- LaGe (Cmcm, No. 63): r²SCAN cell volume 216.3 Å³, number of atoms in the cell 8
- CsKS2 (P63/mmc, No. 194): r2SCAN+rVV10 cell volume 279.9 Å³, number of formula units Z 2
- NaBa3SiSb (P21/m, No. 11): r2SCAN+rVV10 cell volume 437.6 Å³, number of formula units Z 2
- Li2NbAgB4 (P-6m2, No. 187): r2SCAN+rVV10 cell volume 86.32 Å³, number of formula units Z 1
- Sb6Se2Te7 (C2/m, No. 12): PET-OMat-S+D3(BJ) (machine-learned potential) cell volume (30 atoms) 916.6 Å³, volume per atom 30.55 Å³
- NaCuS2 (C2/m, No. 12): HSE cell volume (8 atoms) 169.4 Å³
- Hf3ZrN (Pm-3m, No. 221): HSE cell volume 91.98 Å³, number of formula units Z 1
- MgZr(BO3)2 (R-3, No. 148): r2SCAN+rVV10 cell volume (hexagonal axes, Z = 3) 294.0 Å³